crystal  symmetry  theory  V/N [Å^3/atom]
SrPtCu4  P-6m2  PET-OMAD-S (machine-learned potential)  15.9